Ta2Nb5Sn [I4/mmm] by r2SCAN meta-GGA -> Ta–Nb nearest-neighbor distance 2.82 Å, smallest niobium–niobium separation d_min 2.93 Å, Nb–Sn nearest-neighbor distance 2.93 Å
Sr2Mn3Sb2O2 [I4/mmm], at 600 K by r2SCAN meta-GGA (remark: metallic, and in good metals electrons carry most of the heat; the lattice part leaves out scattering by electrons, so may be too high) -> κph 1.5 W m-1 K-1, kL (no isotope scattering) 1.5 W m-1 K-1, lattice thermal conductivity of a polycrystal with 100 nm grains 1.3 W m-1 K-1, thermal diffusivity due to phonons 0.75 mm²/s, ρc_v 2.04 MJ/(m³ K), heat-capacity-weighted anharmonic linewidth-to-frequency ratio in percent 6.9
Y-Ir compound Y2Ir [Pnma] by r2SCAN meta-GGA -> 4d-projected electron count per Y site in the occupied bands 2.0, Y 4d-band center vs. EF (occupied states) -2.05 eV, 5d-projected electron count per Ir site in the occupied bands 8.1, Ir 5d-band center vs. EF (occupied states) -2.55 eV
monolayer GaS on ZrTe2 by r2SCAN+rVV10 with HSE06 band edges (remark: this method failed a lab check: a barrier's change between two contacts, against spectra) -> Schottky barrier height for electrons 1.40 eV, Schottky barrier height for holes 1.87 eV
silver bismuth oxide Ag4Bi2O5 [Pnna] by HSE06 hybrid DFT -> theoretical lowest direct bandgap 2.91 eV, theoretical band gap in the presence of spin-orbit coupling 2.75 eV
lanthanum zinc germanide La3Zn2Ge2 [Immm] by r2SCAN meta-GGA -> density of states at the Fermi level 0.43 per eV per atom
cadmium zinc oxide CdZnO2 [P3m1] by r2SCAN meta-GGA -> ω_max 578 cm-1, highest zone-centre LO frequency 571 cm-1, first moment of the normalized phonon density of states 282 cm-1, TD derived from the average phonon frequency 541 K, maximum phonon gap 90 cm-1, ZPVE 52.4 meV/atom
PuSbOSe2 [P4/nmm] by r2SCAN+rVV10 -> density of states at the Fermi level 0.60 per eV per atom
zirconium tantalum carbide ZrTaC2 [R-3m] by PBEsol with the coupling to phonons -> Sommerfeld coefficient 4.04 mJ/(mol K²)
ScNi2In [Fm-3m] by r2SCAN meta-GGA -> volume 15.1 Å³ per atom
Pnma Cr3C(010)/P-3m1 Ba5Nb4O15(0001) interface by r2SCAN+rVV10 with HSE06 band edges (remark: this method failed a lab check: a barrier's change between two metals on one substrate) -> Schottky barrier height for electrons 0.27 eV, Schottky barrier height for holes 3.83 eV
Fr4SeS5 [Cm] by r2SCAN meta-GGA -> wavenumber of the lowest-lying optical phonon at the Brillouin zone centre (negative if imaginary) 22.07 cm-1, direction-averaged optical dielectric constant 3.745, n_avg (long-wavelength limit, mean over directions) 1.935
amorphous Ge50As17Se33 by r2SCAN with HSE06's shift (remark: a learned potential made the glass; this method failed a lab check: Tauc gap, between like materials) -> theoretical Tauc optical gap 0.443 eV
scandium cobalt carbide ScCo3C [Pm-3m] by r2SCAN meta-GGA -> bare intraband plasma frequency ħω_p 3.31 eV, energy of the lowest-lying plasmon 15.89 eV, solar absorptivity of the opaque material 53 %, luminous transmittance of a 10 nm thick film 23 %, mean interband ε″ (800–2500 nm) 16
beta-V3S by r2SCAN meta-GGA -> ħω_p 1.87 eV, Fermi-surface rms average of vF 1.66 ×10⁵ m/s, bulk resistivity × electron mean free path 25.9 ×10⁻¹⁶ Ω m², lowest Drude plasma frequency 1.81 eV, highest plasma frequency ωp in any direction 1.98 eV, ρ × λ (best axis) 25.1 ×10⁻¹⁶ Ω m²
Mg4P6N12Te [I-43m] by r2SCAN meta-GGA (remark: signs depend on the cell's orientation) -> Pockels tensor component r41 -0.82 pm/V